rhombohedral Ba₄Zn₄Ge₁₉ [R3, rhombohedral], P(Ge) center | derived from HSE06, and from a hydrogen-like model (on r2SCAN's band mass), and from the study of a defect (r2SCAN, against HSE06's band edges) | formation energy of ionised P at the conduction-band bottom: -0.34 eV
LiBaPuO5 [C2/c] | r2SCAN+U | energy above hull: 46 meV/atom | density: 6.11 g/cm³